Crystal & Symmetry & Method & Volume [Å3/atom] \\
\hline
triclinic Li4IrO5 & P-1 & r2SCAN meta-GGA & 8.8 \\
orthorhombic Na2MnF4 & Fmmm & MACE-MPA-0+D3(BJ) (machine-learned potential) & 15.0 \\